Computed values

| Formula | Space group | Functional | Remark | Magnetic moment [μB per formula unit] |
|---|---|---|---|---|
| L12 Ni3Pt | Pm-3m | LAK | - | 3.09 |
| Ca2CuAlO5 | Ima2 | r2SCAN | - | 0.00 |
| Al$_{18}$Fe$_{8}$Si$_{5}$ | R$\bar{3}$ | r2SCAN | - | 0.00 |
| Br$_{9}$Rb$_{3}$Sb$_{2}$ | P$\bar{3}$c1 | r²SCAN+rVV10 | - | 0.00 |
| Cl$_{4}$MnRb$_{2}$ | I4/mmm | PBE | - | 0.00 |
| Au$_{2}$Cl$_{8}$Pb | I422 | r²SCAN+rVV10 | - | 0.00 |
| Fe2Pd4CuPt | Cmmm | PBEsol | another spin order may be lower | 7.59 |
| AgZrS2 | P63/mmc | r2SCAN | - | 0.00 |
| GaI$_{3}$Mg$_{2}$Te$_{2}$ | P3m1 | r²SCAN+rVV10 | - | 0.00 |
| Ni$_{2}$O$_{4}$Si | Pnma | r²SCAN+U | - | 0.00 |
| Fe$_{5}$Si | P$\bar{6}$2m | PBEsol | another spin order may be lower | 4.35 |
| O$_{6}$RhSc$_{3}$ | R$\bar{3}$ | r2SCAN | - | 0.00 |